Computed values

With r2SCAN+rVV10, we obtain for Sn3SeS3 (space group P2_1/m, No. 11) a plasma frequency ω_p of 0.32 eV, an rms electron group velocity at E_F of 2.47 ×10⁵ m/s, a smallest principal plasma frequency of 0.17 eV, a largest principal plasma frequency of 0.44 eV and a ρ × λ (best axis) of 665 ×10⁻¹⁶ Ω m². In experiments on MgO (Fm-3m), the refractive index is 1.74 (at 589 nm) and the refractive index is 1.73 (at 589 nm). Calculations on MgO (space group Ibam) with r2SCAN shifted to the HSE06 gap yield a n_a(589 nm) of 1.66, a b-axis refractive index at 589 nm of 1.65 and a refractive index along the c axis at 589 nm of 1.64. With r2SCAN+U, we obtain for Y8WMo7O24 (space group P1, No. 1) a bulk elastic modulus of 186 GPa. With r2SCAN+rVV10, we obtain for HgSn3SbP (space group P2_1/m, No. 11) a formation enthalpy of 0.06 eV/atom. With DFT-r2SCAN, we obtain for Ca2Mg6SnP6 (space group R-3) a magnetization M of 0.00 Bohr magnetons per atom. Calculations on RuP3O9 (space group P-1, No. 2) with DFT-r2SCAN yield a c_v at 298 K of 0.584 kJ/(kg K). With r2SCAN with spin–orbit coupling, we obtain for free carriers (electrons) in ScTaIr2Sb2 (space group Pmn2_1, No. 31) (remark: The undoped crystal's own electrons and holes change the coefficient by 10 μV/K or more up to 10¹⁹ per cm³ at 900 K, and the second set's often at heavier doping and lower temperature too. Those values hang on the gap, and on giving electrons and holes the same relaxation time. HSE06 gives these bands a gap of 1.12 eV) a Seebeck coefficient S at T = 300 K and doping concentration 1e+18 cm⁻³ of -434 μV/K, a Seebeck coefficient S at T = 300 K and doping concentration 1e+19 cm⁻³ of -241 μV/K, a Seebeck coefficient S at T = 300 K and doping concentration 1e+20 cm⁻³ of -94 μV/K and a Seebeck coefficient S at T = 300 K and doping concentration 1e+21 cm⁻³ of -34 μV/K. With r2SCAN, against HSE06's band edges, we obtain for an oxygen interstitial (O_i) in thoreaulite (SnTa2O6) an energy of the defect's acceptor level (E_VBM = 0) of 1.57 eV. Calculations on Ca2CrTa2O8 (space group P-1, No. 2) with r2SCAN+U yield a formation enthalpy of -3.07 eV/atom. Calculations on Be5STe4 (space group R3m, No. 160) (under biaxial strain of +2% in the (10-10) plane, other dimensions fixed) with DFT-HSE06 yield a min. optical phonon freq. at Γ (imag. as negative) of 49.31 cm⁻¹. With DFT-r2SCAN, we obtain for MgPdCuIn (space group F-43m, No. 216) an average interband ε₂ between 800 and 2500 nm of 5.5. Calculations on LaY3Hf4O14 (space group R-3m, No. 166) (-0.5% (0001) biaxial strain) with DFT-PBEsol yield a V/N of 12.9 Å^3/atom.